DFT results

Formula, Symmetry, System, Method, Remark, Result
Co₂Ir₂Ru(0001), R3̄m, thickness t = 10.5 Å, DFT-PBEsol, -, surface energy σ 2.19 J m-2
GeTl2Se2O8, R-3m, -, SevenNet-l3i5 (machine-learned potential), without LO-TO splitting, maximum zone-center phonon frequency (no LO-TO splitting) 893 1/cm
"tetragonal InGaP₂ (100) [zincblende (110)]/cubic Si (110) heterojunction, fit 3", -, -, DFT-HSE06, not checked against measurements, band offset VBM(film) − VBM(substrate) -0.19 eV; band offset CBM(film) − CBM(substrate) 0.48 eV
Ti2CoPt, P4/mmm, -, DFT-r2SCAN, -, average Bader volume of Ti 9.9 Å³; average Bader volume of Co 16.6 Å³; average Bader volume of Pt 21.3 Å³
In₂Se₂S, C2/m, -, r2SCAN+rVV10 and r2SCAN, -, strongest infrared line wavenumber 295 1/cm; absolute infrared intensity of the most intense band 363 km/mol; infrared intensity sum 1392 km/mol; maximum polar-mode LO frequency ωLO 331 1/cm
Al₂AgCuCo₄, Cmmm, (001) in-plane biaxial strain of +3%, DFT-PBEsol, -, softest optical mode frequency at q = 0 (negative if unstable) -40.14 1/cm
RaH₄P₂O₄, Ccce, -, r2SCAN+rVV10 shifted to the HSE06 gap, -, "E_onset (direct absorption, α = 1/μm) 7.12 eV; calculated blueshift of the absorption onset from the bandgap 0.90 eV; E_onset (direct absorption, α = 10/μm) 7.43 eV; absorption coefficient at 589 nm from direct transitions 0.00 per μm; ideal solar conversion efficiency of a 0.5 micron thick PV cell without phonon-assisted absorption 0.0 %"
Pt₁₄CrMo, P4/mmm, "neutral Cr(Pt) (site 1 of 5), calculated in a cell of 32 atoms", DFT-r2SCAN, -, density of states within about 0.4 eV of the Fermi energy 1.026 states/eV per atom; degree of spin polarisation around EF 20.02 %; total magnetic moment per cell 8.9 Bohr magnetons; max. atomic spin moment ms 3.306 Bohr magnetons
SnIn₂Si₃O₁₁, P1, -, rVV10, without LO-TO splitting, maximum zone-center phonon frequency (no LO-TO splitting) 1053 1/cm
MnAlO(PO4), P21/c, -, r2SCAN+U, -, √⟨u²⟩ per Cartesian component for Mn at 0 K 0.045 Å; √⟨u²⟩ per Cartesian component for Al at 0 K 0.044 Å; √⟨u²⟩ per Cartesian component for P at 0 K 0.041 Å; √⟨u²⟩ per Cartesian component for O at 0 K 0.059 Å
Zn₄Au₂Cu, R3̄m, -, DFT-r2SCAN, -, calculated Eg^SOC 0.00 eV
Rb₃PO₄·7H₂O, P2₁, -, DFT-r2SCAN, -, ΔE_hull 0.0 meV/atom; atomization energy per atom 3.83 eV/atom; mass density 2.55 g cm⁻³
strontium boroarsenate, P3₁21, -, DFT-r2SCAN, -, average electron effective mass 0.54 mₑ
Ca8Pd2Pt, Cm, -, DFT-r2SCAN, -, calculated Eg 0.00 eV
InTmBa₂Se₅(010), Cmc2₁, "top layer Se, then InSe, from the bulk band edges", r2SCAN+rVV10, 4f levels left out, surface IP 6.00 eV
CuIr₂Sc₃, P4/mmm, -, PET-OMAD-S (machine-learned potential), -, GH 61.77 GPa; polycrystalline Young's modulus (Hill) 159.8 GPa; C11 197.9 GPa; C12 95.04 GPa; C13 97.69 GPa; C33 182.7 GPa
LiC2O2, C2/m, +2% biaxial strain in the (010) plane, DFT-r2SCAN, -, softest optical mode frequency at q = 0 (negative if unstable) 89.97 1/cm
MnCeRbSe₃, Cmcm, -, r2SCAN+rVV10, -, compression modulus 25 GPa
AlTi₈C₄, I4/m, -, DFT-r2SCAN, -, Fermi velocity vF (rms) 0.25 ×10⁶ m/s; electron–phonon coupling-weighted log-average phonon energy ħω_log 31 meV; coupling-weighted RMS phonon energy 39 meV; product λ⟨ω²⟩ of electron-phonon coupling strength and mean-square phonon energy 550 meV²; λ-weighted median phonon energy 30 meV; highest phonon energy ħω_max 84 meV
PtV, P4/nmm, -, DFT-r2SCAN, doubtful, length of lattice vector c 5.748 Å
double perovskite CoCa₂TeO₆(001), -, "top layer a half layer of Ca₂O₂, then 2 O", r2SCAN+U, -, "O surface-atom displacement along the outward normal, referenced to the slab center 0.06 Å; Ca surface-atom displacement along the outward normal, referenced to the slab center -0.29 Å"
Bi6TcO12, P-1, -, DFT-HSE06, -, largest magnitude of the magnetisation integrated over one Tc-centred atomic sphere 0.52 Bohr magnetons
TiCo2B4, Immm, "(011) surface, ending in half a plane of Ti over Co", DFT-r2SCAN, -, "Ti surface-atom displacement along the outward normal, referenced to the slab center -0.12 Å"
InSn, P21/m, -, DFT-r2SCAN, "metallic, and in good metals electrons carry most of the heat", B/G 2.75; speed of longitudinal sound waves 3.13 km/s; sound velocity vT (shear mode) 1.55 km/s; average speed of sound 1.74 km/s; Debye characteristic temperature 172 K; lower limit of lattice thermal conductivity 0.38 W/mK